{"formula": "Cd2Mg3ZnS6", "sg": "P1", "xc": "r2SCAN", "formation energy per atom [eV atom⁻¹]": -1.27}
{"formula": "nickel(II) pyrovanadate", "sg": "C2/m", "xc": "r²SCAN+rVV10", "formation energy per atom [eV atom⁻¹]": -2.05}
{"formula": "CoSi4O10", "sg": "P4/ncc", "xc": "vdW-DF2", "formation energy per atom [eV atom⁻¹]": -2.33}
{"formula": "Ge13Si18P", "sg": "Pm", "xc": "r2SCAN", "formation energy per atom [eV atom⁻¹]": 0.02}
{"formula": "VSeSN3Cl2", "sg": "P-1", "xc": "rev-vdW-DF2", "formation energy per atom [eV atom⁻¹]": -0.30}
{"formula": "ZrNi2SiGe", "sg": "I4mm", "case": "m/n superlattice, m = 3, n = 3", "xc": "r2SCAN", "formation energy per atom [eV atom⁻¹]": -0.72}
{"formula": "NaGe3Te4", "sg": "Cmmm", "xc": "r²SCAN+rVV10", "formation energy per atom [eV atom⁻¹]": -0.20}
{"formula": "Y6Si2SeS3", "sg": "C2/m", "xc": "r2SCAN", "formation energy per atom [eV atom⁻¹]": -1.82}
{"formula": "1T-titanium disulphide", "sg": "P-3m1", "xc": "BEEF-vdW", "formation energy per atom [eV atom⁻¹]": -1.30, "expt.": "formation enthalpy -407.1 kJ/mol (A (low-temperature solid), 298 K)"}
{"formula": "HgZn2Cd2STe4", "sg": "P1", "case": "P1 site ordering, fraction of unlike pairs = 50%", "xc": "r2SCAN", "formation energy per atom [eV atom⁻¹]": -0.52}
{"formula": "TaMo4", "sg": "R-3m", "xc": "HSE06", "formation energy per atom [eV atom⁻¹]": -0.11}
{"formula": "In3AlN2As2", "sg": "C2", "xc": "SevenNet-0 (machine-learned potential)", "formation energy per atom [eV atom⁻¹]": -0.14}
{"formula": "CaPd2As4", "sg": "I4/mmm", "xc": "PET-MAD-S 1.6 (machine-learned potential)", "formation energy per atom [eV atom⁻¹]": -0.39}
{"formula": "PbCr2I6", "sg": "C2/m", "xc": "r²SCAN+rVV10", "formation energy per atom [eV atom⁻¹]": -0.87}
{"formula": "SrCaZnBi2", "sg": "Cmc21", "xc": "PBEsol", "formation energy per atom [eV atom⁻¹]": -0.71}
{"formula": "TaNb6Pt", "sg": "Amm2", "xc": "r2SCAN", "formation energy per atom [eV atom⁻¹]": -0.23}
{"formula": "LaAgIn4Ga2", "sg": "P4/mmm", "xc": "SCAN+rVV10", "remark": "doubtful: it includes the strain energy of another functional's geometry", "formation energy per atom [eV atom⁻¹]": -0.38}
{"formula": "Re4Os2Ir", "sg": "P21/m", "xc": "r2SCAN", "formation energy per atom [eV atom⁻¹]": -0.16}
{"formula": "CaAgTe2", "sg": "P4/mmm", "xc": "HSE06", "remark": "doubtful: it includes the strain energy of another functional's geometry", "formation energy per atom [eV atom⁻¹]": -0.82}
{"formula": "Fe2OsIr", "sg": "Fm-3m", "xc": "r2SCAN", "formation energy per atom [eV atom⁻¹]": -0.03}
{"formula": "Pt3In0.5Zn0.5", "sg": "Pm-3m", "case": "random alloy", "xc": "r2SCAN", "formation energy per atom [eV atom⁻¹]": -0.39}
{"formula": "YNi2Ge2", "sg": "P4/nmm", "xc": "r2SCAN", "formation energy per atom [eV atom⁻¹]": -0.72}
{"formula": "Cu2Zn0.75Fe0.25SiS4", "sg": "Pmn21", "case": "random alloy", "xc": "r2SCAN", "formation energy per atom [eV atom⁻¹]": -0.65}
{"formula": "MgPd2Al2", "sg": "P-3m1", "xc": "r2SCAN", "formation energy per atom [eV atom⁻¹]": -0.71}
{"formula": "ScZrRuRh", "sg": "F-43m", "xc": "r2SCAN", "formation energy per atom [eV atom⁻¹]": -0.87}
{"formula": "Fe3Ru5Co2Ni4", "sg": "Amm2", "xc": "r2SCAN", "formation energy per atom [eV atom⁻¹]": 0.16}
{"formula": "Sr3PbH2", "sg": "Cmcm", "xc": "PET-OMat-S (machine-learned potential)", "formation energy per atom [eV atom⁻¹]": -0.55}
{"formula": "ZrNb2Si6", "sg": "C222", "xc": "r2SCAN", "formation energy per atom [eV atom⁻¹]": -0.52}
{"formula": "CuCo2Sn", "sg": "P4/mmm", "xc": "PBEsol", "formation energy per atom [eV atom⁻¹]": 0.09}
{"formula": "Pd8NiPt", "sg": "Cmmm", "xc": "PET-OMat-S (machine-learned potential)", "formation energy per atom [eV atom⁻¹]": -0.01}
{"formula": "Li2ZrF6", "sg": "P-31m", "xc": "rev-vdW-DF2", "formation energy per atom [eV atom⁻¹]": -3.55}
{"formula": "Ca2AgAlTe4", "sg": "I-42m", "xc": "PBEsol", "formation energy per atom [eV atom⁻¹]": -0.77}